Simulation summary

NiMn2Te4 [Fd-3m], (211) surface | r2SCAN | surface energy 0.44 J/m^2
Zr2Co2Zn [Immm], (011) surface | r2SCAN | surface energy 2.06 J/m^2
PdAl3F12 [P-1], (-111) surface | r2SCAN | surface energy 0.89 J/m^2
Ag2NiCr2S6 [C2/m], (11-1) surface, ending in S over AgCr | r2SCAN | surface energy 0.67 J/m^2
Ga5CrTi6 [Immm], (001) facet, 12.0 Å slab | r2SCAN | surface energy 1.63 J/m^2
Sc3MgCo8 [R3m], (10-11) surface | r2SCAN | surface energy 2.06 J/m^2
Mn3O6H [Cm], (100) facet | r2SCAN (remark: may be polar) | surface energy 0.93 J/m^2
AlB2-type MgB2 [P6/mmm], (10-11) surface | PBEsol | surface energy 1.99 J/m^2